{"compound": "Ba2GaNbO6", "space_group": "I4/mmm", "system": "on the lattice of Sr2GaNbO6", "method": "HSE06 hybrid DFT", "theoretical lowest direct bandgap [eV]": 5.094}
{"compound": "PbCd2S3", "space_group": "Imm2, No. 44", "method": "N12", "theoretical lowest direct bandgap [eV]": 2.150}